Within r²SCAN, Sc5Mg2Ni2Rh (space group P4/mbm) (remark: metallic, and in good metals electrons carry most of the heat) is found to have a ratio of bulk to shear moduli (K/G) of 2.68, a longitudinal wave velocity of 5.47 km s⁻¹, a transverse sound velocity of 2.73 km s⁻¹, an average sound velocity of 3.06 km s⁻¹, a Debye temp. of 340 K and a theoretical minimum κ_L of 0.85 W/m-K. Within r²SCAN, Bi6NbO12 (space group R-3) (remark: metallic, and in good metals electrons carry most of the heat) is found to have a ratio of bulk to shear moduli (K/G) of 2.54, a longitudinal wave velocity of 3.64 km s⁻¹, a transverse sound velocity of 1.85 km s⁻¹, an average sound velocity of 2.07 km s⁻¹, a Debye temp. of 249 K and a theoretical minimum κ_L of 0.66 W/m-K.